According to DFT (LDA), Au1 Cu1 Sn1 [I4/mmm, #139] has a min. optical phonon freq. at Γ (imag. as negative) of 55.11 cm-1.
According to DFT-r2SCAN, Zr2RhAs [Amm2] has a reflectivity at 450 nm of 54 %, a reflectivity at 550 nm of 54 %, a reflectivity at 633 nm of 53 % and a reflectivity at 650 nm of 54 %.
According to DFT-r2SCAN, Ba8PdPt2In [P2/m] has a 44 component of the elastic stiffness tensor in Voigt notation of 8.4 GPa, a 55 component of the elastic stiffness tensor in Voigt notation of 12.6 GPa, a 66 component of the elastic stiffness tensor in Voigt notation of 8.4 GPa, a 15 component of the elastic stiffness tensor in Voigt notation of 0.5 GPa, a 25 component of the elastic stiffness tensor in Voigt notation of 2.9 GPa and a 35 component of the elastic stiffness tensor in Voigt notation of 0.8 GPa.
At the DFT-r2SCAN level, a Si1 Tc1 Ti1(210) slab [Pnma, #62] shows a surface energy γ of 2.13 J/m².